r²SCAN+rVV10 run on GeIr2O7 (P21/c, no. 14) finished: largest atomic moment = 0.33 μB, magnetisation = 0.00 T, size of the spin polarisation at Fermi level = 0.00 %, lead of parallel spins over the best other order = -10 meV per magnetic atom
r2SCAN meta-GGA run on Na2Be2Ni7ScAl12O36 (P3, no. 143) (remark: the magnetic order is undecided) finished: largest atomic moment = 1.96 μB, magnetisation = 0.06 T, lead of parallel spins over the best other order = 0.0 meV per magnetic atom
r²SCAN+rVV10 run on Nd-Mg compound Nd2Mg (Cmcm, no. 63) (remark: 4f moments left out) finished: largest atomic moment = 0.05 μB, magnetisation = 0.02 T, size of the spin polarisation at Fermi level = 0.00 %
r2SCAN meta-GGA run on YbNbO4 (C2/c) (remark: the magnetic order is undecided) finished: largest atomic moment = 0.94 μB, magnetisation = 0.16 T, lead of parallel spins over the best other order = 0.0 meV per magnetic atom
r²SCAN+U run on VSbO4 (I41md, no. 109) finished: largest atomic moment = 1.53 μB, magnetisation = 0.35 T, lead of parallel spins over the best other order = 2.3 meV per magnetic atom
r2SCAN meta-GGA run on copper gold oxide Cu2Au4O3 (C2, no. 5) (remark: the magnetic order is undecided) finished: largest atomic moment = 0.92 μB, magnetisation = 0.00 T, size of the spin polarisation at Fermi level = 0.00 %, lead of parallel spins over the best other order = -30 meV per magnetic atom
r2SCAN meta-GGA run on FeGa2Ge (P21/c) finished: largest atomic moment = 0.82 μB, magnetisation = 0.00 T, size of the spin polarisation at Fermi level = 0.00 %, lead of parallel spins over the best other order = -5.2 meV per magnetic atom
r²SCAN+rVV10 run on K2VTe3O12 (R-3m, no. 166) (remark: the magnetic order is undecided) finished: largest atomic moment = 0.74 μB, magnetisation = 0.05 T, lead of parallel spins over the best other order = -2 meV per magnetic atom
r²SCAN+rVV10 run on vanadium palladium antimonide V3PdSb3 (P21, no. 4) finished: largest atomic moment = 2.02 μB, magnetisation = 0.00 T, size of the spin polarisation at Fermi level = 0.00 %
r²SCAN+rVV10 run on iron lead antimonide FePb2Sb (P4/nmm, no. 129) (remark: the magnetic order is undecided) finished: largest atomic moment = 2.94 μB, magnetisation = 0.31 T, size of the spin polarisation at Fermi level = 18 %, lead of parallel spins over the best other order = 0.0 meV per magnetic atom
r²SCAN+rVV10 run on MnRu2Se5 (P21) finished: largest atomic moment = 4.26 μB, magnetisation = 0.00 T, lead of parallel spins over the best other order = -176 meV per magnetic atom
r²SCAN+U run on MnGe2O6 (P42/mnm, no. 136) finished: largest atomic moment = 2.60 μB, magnetisation = 0.42 T, lead of parallel spins over the best other order = 1 meV per magnetic atom
r2SCAN meta-GGA run on iron nickel germanide Fe5Ni6Ge (P4/mmm, no. 123) finished: largest atomic moment = 3.00 μB, magnetisation = 1.537 T, size of the spin polarisation at Fermi level = 59 %, lead of parallel spins over the best other order = 29 meV per magnetic atom
r2SCAN meta-GGA run on cobalt nickel silicide CoNi5Si3 (Amm2, no. 38) finished: largest atomic moment = 1.10 μB, size of the spin polarisation at Fermi level = 8 %, lead of parallel spins over the best other order = 5 meV per magnetic atom
r2SCAN meta-GGA run on sodium manganese sulfide Na2Mn2S3 (C2/c, no. 15) finished: largest atomic moment = 4.07 μB, magnetisation = 0.00 T, lead of parallel spins over the best other order = -211 meV per magnetic atom
r2SCAN meta-GGA run on Ta6Fe7 mu phase finished: largest atomic moment = 2.60 μB, magnetisation = 0.00 T, size of the spin polarisation at Fermi level = 0.00 %, lead of parallel spins over the best other order = -16 meV per magnetic atom
r2SCAN meta-GGA run on K2AgF4 (P21/c) (remark: the magnetic order is undecided) finished: largest atomic moment = 0.57 μB, magnetisation = 0.09 T
r2SCAN meta-GGA run on DyCr2Si2C (P4/mmm, no. 123) (remark: 4f moments left out) finished: largest atomic moment = 1.35 μB, magnetisation = 0.00 T, size of the spin polarisation at Fermi level = 0.00 %, lead of parallel spins over the best other order = -17 meV per magnetic atom
r2SCAN meta-GGA run on La3Co4Si4 (Immm) finished: largest atomic moment = 1.15 μB, magnetisation = 0.00 T, size of the spin polarisation at Fermi level = 0.00 %
r2SCAN meta-GGA run on Ti2NbAl2 (P21/m) finished: largest atomic moment = 0.60 μB, magnetisation = 0.00 T, size of the spin polarisation at Fermi level = 0.00 %